DFT results

Calculations on tetragonal Y4Ir3Ag (P4/mmm, #123) with DFT (r2SCAN) yield a bulk modulus (K) of 119 GPa.
Calculations on tetragonal Y2Rh3AuGe4 (P-4m2, #115) with DFT (r2SCAN) yield a bulk modulus (K) of 138 GPa.
With r2SCAN+rVV10, we obtain for monoclinic BaAgAuGeSe4 (C2, #5) a bulk modulus (K) of 32.9 GPa.
With r2SCAN+rVV10, we obtain for In2Te2S (I41md) a bulk modulus (K) of 16.5 GPa.
Calculations on orthorhombic InNbTeO5(TeO3) (Pca2_1, #29) with DFT (r2SCAN) yield a bulk modulus (K) of 75.0 GPa.
Calculations on RbNdW2O8 (C2/c) with DFT (r2SCAN) yield a bulk modulus (K) of 93.3 GPa.
With DFT (r2SCAN), we obtain for orthorhombic Y3CuO (Cmcm, #63) a bulk modulus (K) of 82.1 GPa.
With DFT (r2SCAN), we obtain for hexagonal LuCo6Ge6 (P6/mmm, #191) a bulk modulus (K) of 144 GPa.
Calculations on rhombohedral La2Co2Si (R-3m, #166) with r2SCAN+rVV10 yield a bulk modulus (K) of 38.4 GPa.
Calculations on tetragonal ordered YMg0.5Zn0.5 (P4/mmm, #123) with DFT (r2SCAN) yield a bulk modulus (K) of 51.9 GPa.
With DFT (r2SCAN), we obtain for tetragonal CaCuTeF (P4/nmm, #129) a bulk modulus (K) of 62.9 GPa.
With DFT (r2SCAN), we obtain for Ba7Ga(BO3)6 (R-3) a bulk modulus (K) of 66.7 GPa.
Calculations on orthorhombic ScB12C2 (Imma, #74) with DFT (r2SCAN) yield a bulk modulus (K) of 244 GPa.
Calculations on hexagonal Y3Sc3NiTe2 (P-62m, #189) with DFT (r2SCAN) yield a bulk modulus (K) of 68.3 GPa.
With r2SCAN+rVV10, we obtain for tetragonal BiSbOSe2 (P4/nmm, #129) a bulk modulus (K) of 56.9 GPa.
With DFT (r2SCAN), we obtain for orthorhombic Al8SiO14 (Pmc2_1, #26) a bulk modulus (K) of 115 GPa.